KYAs2O7 (C2), gap: G0W0 by the Bethe-Salpeter equation (on r2SCAN's bands) → BSE-calculated electron–hole binding energy of the lowest-lying spin-singlet exciton 1.279 eV, first bright exciton energy above S1 0.000 meV, E(first non-dark singlet) − E(S1) 0.000 meV, total oscillator strength of the first bright excitonic transition 0.12 per nm³, oscillator strength of the first bright exciton along its strongest polarization direction 0.3 per nm³, energy of the lowest singlet exciton relative to the lowest triplet 364.7 meV
ZrCu₂Cl₆ (C2/m, No. 12) by the Bethe-Salpeter equation (on r2SCAN's bands) → BSE-calculated electron–hole binding energy of the lowest-lying spin-singlet exciton 1.255 eV, first bright exciton energy above S1 338 meV, total oscillator strength of the first bright excitonic transition 0.37 per nm³, oscillator strength of the first bright exciton along its strongest polarization direction 1.1 per nm³, energy of the lowest singlet exciton relative to the lowest triplet 39.4 meV